RuO2(110)/1L-SnS2 junction
functional: r²SCAN+rVV10 with HSE06 band edges
remark: this method failed a lab check: a barrier's change between two contacts, against spectra
barrier height Φ_Bn: 0.641 eV
barrier height Φ_Bp: 1.82 eV

TaSn2 on top of GaN(000-1)
functional: r²SCAN with HSE06 band edges
remark: this method failed its lab check
barrier height Φ_Bn: 2.12 eV
barrier height Φ_Bp: 1.03 eV